Task: estimate the phonons alone in r2SCAN, at 300 K result for ScNiSn [F-43m, No. 216].
Answer: mean free path of electrons at 300 K in r2SCAN 3.4 nm

Q: What does DFT-PBEsol give for Nb4CN2 [I4/mmm, No. 139]?
A: The density is 8.195 g/cm³, the mean distance to the nearest neighbour is 2.138 Å, the lattice constant a is 4.388 Å, the lattice constant c is 8.663 Å and the mean distance from the Nb site to its first shell of neighbours is 2.178 Å.